{"compound": "CdGa2SnAs4", "space_group": "I-42m", "method": "PBE0-1/3", "conventional cell volume (16 atoms) [Å³]": 403.4, "volume per atom [Å³]": 25.21}